Calculated properties

r2SCAN meta-GGA gives tetragonal YScRuIn (space group P4mm) a mean Bader basin volume (Y) of 16.2 Å³, a mean Bader basin volume (Sc) of 11.4 Å³, a mean Bader basin volume (Ru) of 26.9 Å³ and a mean Bader basin volume (In) of 30.4 Å³.